DFT results

DFT (r2SCAN) run on orthorhombic SrAuZnSi2 [F222] finished: unit-cell volume = 385.3 Å³, number of atoms in the cell = 20, volume per atom = 19.26 Å³
DFT (PBEsol) run on tetragonal K2SnGeCl6 [P4/mmm] finished: unit-cell volume = 303.2 Å³, number of atoms in the cell = 10
DFT (r2SCAN) run on orthorhombic Y6Ru5Au [Immm] finished: unit-cell volume (24 atoms) = 481.2 Å³, volume per atom = 20.05 Å³
OFR2 run on tetragonal YBiV2O8 [I-4m2] finished: unit-cell volume = 328.8 Å³, number of atoms in the cell = 24
DFT (r2SCAN) run on Sn3GeO8 [R-3] finished: unit-cell volume (hexagonal axes) = 375.0 Å³, number of formula units Z = 3, volume per atom = 10.42 Å³
PET-MAD-S 1.6 (machine-learned potential) run on tetragonal BaCaPt [P4/nmm] finished: unit-cell volume = 185.8 Å³, number of formula units Z = 2
GAM run on tetragonal HfCo2B2 [I4/mmm] finished: unit-cell volume = 97.97 Å³, number of atoms in the cell = 10
DFT (r2SCAN) run on tetragonal Ba2ZrSnO6 [I4/m] finished: unit-cell volume (Z = 2) = 289.3 Å³
DFT (PBEsol) run on rhombohedral PdAuSn6 [R-3] finished: unit-cell volume (hexagonal axes, Z = 3) = 582.4 Å³
DFT (PBEsol) run on tetragonal Sc2RuCd2 [I4/mmm] finished: unit-cell volume (10 atoms) = 190.1 Å³
DFT (r2SCAN) run on tetragonal CaGaP [P4/nmm] finished: unit-cell volume = 140.3 Å³, number of atoms in the cell = 6, volume per atom = 23.38 Å³
DFT (r2SCAN) run on 24R-SiC [R3m] finished: unit-cell volume (hexagonal axes) = 495.4 Å³, number of formula units Z = 24